magnesium lithium lead sulfide MgLi2PbS4 [I-42m] by DFT-HSE06 -> computed smallest valence-to-conduction band gap at the same k-point 2.351 eV, hole effective mass (harmonic mean over directions) 0.698 m0
scandium indium nitride Sc2InN3 [P4/nmm], (100) face, 8.0 Å film by DFT-PBEsol -> electron work function 3.75 eV